Hf$_{3}$Ti$_{2}$TaN$_{6}$ (hafnium titanium tantalum nitride) in P$\bar{6}$m2 by isotropic Eliashberg theory in r2SCAN -> superconducting T$_{c}$ within the isotropic approximation to Eliashberg theory 11.9 K
Al2B3 in R-3m, spin-orbit: if heavy by isotropic Eliashberg theory in r2SCAN -> superconducting T$_{c}$ within the isotropic approximation to Eliashberg theory 4.3 K
Ca$_{2}$Al$_{3}$ intermetallic in Fdd2 by isotropic Eliashberg theory in r2SCAN -> superconducting T$_{c}$ within the isotropic approximation to Eliashberg theory 0.3 K
Nb2Ge in I4/mcm by isotropic Eliashberg theory in PBEsol -> superconducting T$_{c}$ within the isotropic approximation to Eliashberg theory 3.8 K; vs observed: Nb2Ge (phase not stated): superconducting temperature 1.9 K
Ti$_{7}$Al intermetallic in P$\bar{6}$m2, spin-orbit: if heavy by isotropic Eliashberg theory in r2SCAN -> superconducting T$_{c}$ within the isotropic approximation to Eliashberg theory 2.6 K